## YFeB₂O₆ (space group R3̄)
r2SCAN-L results
remark: not the ground state
total magnetic moment per formula unit: 5.0 μB

## Rb12Th6Se19 (space group Cm)
r2SCAN+rVV10 results
total magnetic moment per formula unit: 0.00 μB

## AuNiO₂ (space group R3̄m)
AM05 results
total magnetic moment per formula unit: 0.70 μB

## RbGa₃Te₄ (space group P2/m)
r2SCAN+rVV10 results
total magnetic moment per formula unit: 0.00 μB

## AgAl₂NbCo₈ (space group P3m1)
DFT (PBEsol) results
remark: another spin order may be lower
total magnetic moment per formula unit: 7.35 μB

## Cu₃(BO₃)₂ (space group I4̄)
r2SCAN+U+rVV10 results
total magnetic moment per formula unit: 0.00 μB

## ScBC (space group P6̄m2)
DFT (r2SCAN) results
total magnetic moment per formula unit: 0.00 μB

## Mg2MnNCl3 (space group P3m1)
DFT (r2SCAN) results
total magnetic moment per formula unit: 0.00 μB